| Compound | Symmetry | Case | Functional | Remark | Result |
|---|---|---|---|---|---|
| SrZrN$_{2}$ | R-3m | - | r2SCAN | - | ΔE$_{f}$ -1.56 eV per atom |
| InGaZnO$_{4}$ (IGZO) | P2/m | Hf substituting for In neighboring a vacancy on the Ga sublattice, alloy in an ordered configuration | HSE06 | Hf_In–v_Ga(+3) can rearrange into a lower defect; the host may rearrange around Hf_In–v_Ga(+3); Hf_In–v_Ga can rearrange into a lower defect; the host may rearrange around v_Ga(0); v_Ga can rearrange into a lower defect | pair binding energy (positive = bound) for Hf$_\text{In}$ (q = +1) + V$_\text{Ga}$ (q = 0) + 2 h⁺ ⇌ (Hf$_\text{In}$-V$_\text{Ga}$) (q = +3) 1.27 eV |